Calculated properties

YOF (space group Pnma), O vacancy by r²SCAN with HSE06 band edges => number of unpaired electrons in the +2 charge state 0.00, number of unpaired electrons in the +1 charge state 1, number of unpaired electrons in the 0 charge state 0.00, number of unpaired electrons in the -1 charge state 1, number of unpaired electrons in the -2 charge state 0.00
45.2HfO<sub>2</sub>-19.9Al<sub>2</sub>O<sub>3</sub>-17.1La<sub>2</sub>O<sub>3</sub>-17.8ZrO<sub>2</sub> glass (mol%) by r²SCAN+rVV10 (remark: a learned potential made the glass; this method failed its lab check; its conductivities tend to be low) => thermal conductivity (Allen-Feldman, 600 K) 0.918 W/(m K)
hexagonal CaCu<sub>2</sub> (space group P6/mmm, No. 191) by r2SCAN meta-GGA => absolute value of eQV_zz/h at the copper nucleus 20.4 MHz, highest pure quadrupole resonance frequency of copper 10.2 MHz
rhombohedral PbSc<sub>2</sub>Te (space group R-3m, No. 166) by Meep, on r²SCAN+rVV10 => wire grid polarizer contrast ratio at 365 nm 26.0 dB, WGP transmission T (λ = 365 nm) 65 %
orthorhombic AgNbRb<sub>2</sub>S<sub>4</sub> (space group Fddd, No. 70), substitutional barium on the rubidium site by r²SCAN+rVV10 with HSE06 band edges (remark: further charges may be stable) => ZPL position for hole capture by a center of charge 0 2.29 eV, structural relaxation energy after a defect of charge 0 captures a hole 0.32 eV, mean phonon energy of the q → q + 1 hole-capture transition with q = 0 34 meV, Huang–Rhys factor (lower bound) for hole capture in the 0 charge state 9.4, classical energy barrier for hole capture by multiphonon emission at charge 0 3.01 eV, vertical emission energy for radiative hole capture by the 0 state 1.97 eV
orthorhombic Ga<sub>2</sub>RhTi (space group Cmcm, No. 63) by r2SCAN meta-GGA => L* 76, CIELAB a* 4, CIELAB yellow-blue coordinate b* 2, C* value in CIELAB color space 5
CaMg2As2 (space group P-3m1), Co on Mg's site by r²SCAN with HSE06 band edges => ZPL position for hole capture by a center of charge -1 1.17 eV, structural relaxation energy after a defect of charge -1 captures a hole 0.24 eV, mean phonon energy of the q → q + 1 hole-capture transition with q = -1 27 meV, Huang–Rhys factor (lower bound) for hole capture in the -1 charge state 9.0, classical energy barrier for hole capture by multiphonon emission at charge -1 0.88 eV, vertical emission energy for radiative hole capture by the -1 state 0.93 eV
zincblende BeO by r2SCAN meta-GGA => largest ω<sub>LO</sub> among the polar modes 1107 cm⁻¹; vs experiment: BeO (wurtzite, P63mc): zone-centre LO phonon = 1095 cm⁻¹ (single crystal, E1)
MgZn2F6 (space group P-31m) by vdW-DF-cx => theoretical minimum direct band gap 5.011 eV
Sr2SnO4 (space group Cmce) by r2SCAN meta-GGA => E<sub>form</sub> -2.64 eV atom⁻¹
ScTiCoRu (space group P4mm) by r2SCAN meta-GGA => E<sub>form</sub> -0.55 eV atom⁻¹
MoMnAs2 (space group Pmn21) by r2SCAN meta-GGA => μ<sub>0M</sub> 0.55 T, Fermi-level spin polarization -9 %